compound; functional; remark; static dielectric constant ε0
amorphous (B2O3)0.19(GeO2)0.274(ZrO2)0.274(SiO2)0.262; DFT (r2SCAN); a learned potential made the glass; 7.177
amorphous Si35Ba33Al32 oxynitride with 24% N; DFT (r2SCAN); a learned potential made the glass; 10.958
amorphous As19Sb10P15Te56 (at.%); DFT (r2SCAN); a learned potential made the glass; 28.877
amorphous In46Sn29Si25 oxide; DFT (r2SCAN); a learned potential made the glass; 12.852
amorphous (La2O3)0.379(SiO2)0.497(BaO)0.124; DFT (r2SCAN); a learned potential made the glass; 17.260
amorphous Si0.61Y0.39O1.12N0.46; DFT (r2SCAN); a learned potential made the glass; 11.545
amorphous (Al2O3)0.626(La2O3)0.243(SiO2)0.131; DFT (r2SCAN); a learned potential made the glass; 11.425
amorphous (HfO2)0.81(Y2O3)0.19; DFT (r2SCAN); a learned potential made the glass; 18.398
amorphous Al61Si26Ta13 oxide; DFT (r2SCAN); a learned potential made the glass; 7.76
amorphous Zn49Si29Sn22 oxide; DFT (r2SCAN); a learned potential made the glass; 9.84
amorphous (HfO2)0.701(Al2O3)0.299; DFT (r2SCAN); a learned potential made the glass; 13.939
amorphous (SiO2)0.734(MgO)0.202(B2O3)0.064; DFT (r2SCAN); a learned potential made the glass; 4.696
amorphous Si37Se63 (at.%); DFT (r2SCAN); a learned potential made the glass; 6.500
amorphous (Nb2O5)0.408(ZrO2)0.254(TeO2)0.338; DFT (r2SCAN); a learned potential made the glass; 26.522
amorphous Ge25Si13Te52Se10 (at.%); DFT (r2SCAN); a learned potential made the glass; 15.812
amorphous Ge23Si5Te62Se10; DFT (r2SCAN); a learned potential made the glass; 20.165